According to r²SCAN, Mg5Si [P-3m1] has a mass density of 1.84 g/cc, an E_compound − E_competing phases of 93 meV per atom, an E_coh per atom of 2.21 eV per atom and a DOS at EF of 0.22 per eV per atom.
According to PBEsol, face-centered cubic Zr has a mass density of 6.798 g/cc and a unit-cell edge length a of 4.467 Å. In experiments on Zr (hexagonal, P63/mmc), the density is 6.49 g/cm³.
According to r²SCAN, Heusler GdCu2In has a mass density of 9.08 g/cc, an E_compound − E_competing phases of 42 meV per atom, an E_coh per atom of 3.88 eV per atom and a DOS at EF of 0.35 per eV per atom.
At the r²SCAN level, AgAsO3 [C2/c] shows a mass density of 5.36 g/cc, an E_compound − E_competing phases of 39 meV per atom and an E_coh per atom of 3.80 eV per atom.
According to r2SCAN+U, Sc4V2O9 [P-3c1] has a mass density of 4.21 g/cc and an E_compound − E_competing phases of 48 meV per atom.
At the r2SCAN+rVV10 level, amorphous S76Sb19Se5 shows a ρ of 3.114 g/cc and a mean bond length of 2.318 Å.
According to r2SCAN+U, CsNiCl3-type CsCdBr3 has a mass density of 4.56 g/cc and an E_compound − E_competing phases of -18 meV per atom. In experiments on it, the density is 4.77 g/cm³ (hexagonal).
At the r²SCAN level, LiLaMg2 [Fm-3m] shows a mass density of 3.03 g/cc, an E_compound − E_competing phases of 88 meV per atom, an E_coh per atom of 2.26 eV per atom and a DOS at EF of 0.44 per eV per atom.
At the r2SCAN+rVV10 level, Ra(NO3)2 [R-3m] (spin-restricted) shows a mass density of 4.41 g/cc and an E_coh per atom of 4.31 eV per atom.
According to r2SCAN+rVV10, amorphous Ta53Ti47 oxide (remark: a learned potential made the glass) has a ρ of 6.086 g/cc, a Young's modulus of 95.995 GPa, an average coordination number of the cations of 5.580, a mean bond length of 1.942 Å and a formation energy of -3.132 eV per atom.
According to r²SCAN, V2AuGe [P1] has a mass density of 10.16 g/cc, an E_compound − E_competing phases of 66 meV per atom, an E_coh per atom of 4.42 eV per atom and a DOS at EF of 0.47 per eV per atom.
At the r²SCAN level, Mg2Fe3Si3N8 [C2] shows a mass density of 4.01 g/cc, an E_compound − E_competing phases of 87 meV per atom, an E_coh per atom of 5.19 eV per atom and a DOS at EF of 0.38 per eV per atom.